Simulation summary

With r2SCAN+U+rVV10, we obtain for C10H26Cu3N4O20 in P-1 a calculated bandgap energy of 2.50 eV.
Calculations on YZnP in P-6m2 (at the lattice parameters of YCuP) with HISS yield a calculated bandgap energy of 0.00 eV.